First-principles data

1. cubic Si (100)/rhombohedral TlBiS2 (10-14): r²SCAN+rVV10 work of separation 1.24 J/m², shortest distance across 2.14 Å, interface dipole 0.136 eV
2. chalcopyrite MgGeP2 (001)/cubic KZnF3 (100): r²SCAN+rVV10 work of separation 1.09 J/m², shortest distance across 1.92 Å, interface dipole 0.366 eV
3. Fm-3m Al(100) on I-42d MgGeAs2(110): r²SCAN+rVV10 (remark: this method failed a lab check: work of separation) work of separation 1.11 J/m²
4. monoclinic Cu2SiS3 (010)/rhombohedral LaAlO3 (11-20): r²SCAN+rVV10 work of separation 1.56 J/m², shortest distance across 1.68 Å, interface dipole 2.18 eV
5. hexagonal WN (0001)/orthorhombic MgB4 (100): r²SCAN+rVV10 (remark: this method failed a lab check: work of separation) work of separation 3.85 J/m²
6. cubic VN (100)/rhombohedral GeSb2Te4 (0001): r²SCAN+rVV10 (remark: this method failed a lab check: work of separation) work of separation 0.51 J/m²
7. orthorhombic Si2CN4 (100)/cubic Sc2O3 (100): r²SCAN+rVV10 work of separation 1.79 J/m², shortest distance across 1.60 Å, interface dipole 1.73 eV
8. face-centered cubic Au (100)/orthorhombic Ag2GeS3 (110): r²SCAN+rVV10 (remark: this method failed a lab check: work of separation) work of separation 1.25 J/m²
9. hexagonal BeO (11-20)/cubic InSb (110): r²SCAN+rVV10 work of separation 0.24 J/m², shortest distance across 3.12 Å, interface dipole -0.08 eV
10. orthorhombic CsS (010)/triclinic Ca2V2O7 (001): r²SCAN+rVV10 work of separation 0.621 J/m², shortest distance across 2.36 Å, interface dipole -2.07 eV
11. hexagonal Na3P (0001)/cubic InP (111)B: r²SCAN+rVV10 work of separation 1.16 J/m², shortest distance across 2.46 Å, interface dipole -1.64 eV
12. hexagonal CdSe (11-20)/rhombohedral SbI3 (10-11): r²SCAN+rVV10 work of separation 0.204 J/m², shortest distance across 2.99 Å, interface dipole 0.0472 eV
13. tetragonal Nb3Si2 (100)/layered hexagonal MgMoN2 (0001): r²SCAN+rVV10 (remark: this method failed a lab check: work of separation) work of separation 3.15 J/m²
14. hexagonal MgB2 (10-11)/cubic YMg (110): r²SCAN+rVV10 work of separation 2.44 J/m², shortest distance across 2.36 Å, contact potential -0.09 eV
15. Fm-3m Co(110) on I41/a CaWO4(112): r²SCAN+rVV10 (remark: this method failed a lab check: work of separation) work of separation 1.16 J/m²
16. tetragonal PbClF (001)/tetragonal YPO4 (110): r²SCAN+rVV10 work of separation 0.441 J/m², shortest distance across 2.65 Å, interface dipole -0.111 eV
17. Fm-3m Al(111) on P63/mmc Ta2GaC(0001): r²SCAN+rVV10 work of separation 3.97 J/m², shortest distance across 2.65 Å, contact potential -1.00 eV
18. cubic LaAlO3 (100)/hexagonal GaN (11-20): r²SCAN+rVV10 work of separation 2.57 J/m², shortest distance across 1.87 Å, interface dipole -1.54 eV
19. Fm-3m Cu(111) on Cmmm BiTi8O7(010): r²SCAN+rVV10 work of separation 2.13 J/m², shortest distance across 2.54 Å, contact potential 1.60 eV
20. tetragonal CrO2 (100)/rhombohedral Sb2Te3 (0001): r²SCAN+rVV10 (remark: this method failed a lab check: work of separation) work of separation 0.34 J/m²
21. R3m NiS(10-11) on I41/amd YSi2(103): r²SCAN+rVV10 work of separation 1.60 J/m², shortest distance across 2.17 Å, contact potential 1.15 eV
22. P63mc AlN(11-20) on I-4 ZnGa2S4(100): r²SCAN+rVV10 work of separation 0.476 J/m², shortest distance across 2.41 Å, interface dipole 0.544 eV
23. P-31m Li2ZrF6(10-10) on I-42d CuInS2(101): r²SCAN+rVV10 work of separation 0.224 J/m², shortest distance across 2.47 Å, interface dipole -0.282 eV
24. trigonal BaMg2As2 (0001)/orthorhombic HfGeTe4 (010): r²SCAN+rVV10 work of separation 0.26 J/m², shortest distance across 2.89 Å, interface dipole -0.09 eV